First-principles data

* WSSe in P-3m1, sheet, 4 layers: PBE+D3(BJ) cleavage energy 0.57 J/m2
* HfSSe in P3m1, sheet, 1 layer: MACE-MPA-0+D3(BJ) (machine-learned potential) cleavage energy 0.43 J/m2